{"compound": "NiAlSi", "space_group": "F-43m", "system": "pair: Al Si", "method": "a learned potential", "cost of the cheapest exchange of two atoms by a learned potential [eV]": 0.40, "height of the lowest other order in a small cell by a learned potential [meV per atom]": 29}